Within r2SCAN+rVV10, BiF3 [P-3m1, #164] is found to have a total magnetic moment per atom of 0.0 μB/atom.

Li3Ni2N2 [Pmm2, #25] was studied in r2SCAN, where its total magnetic moment per atom equals 0.0 μB/atom.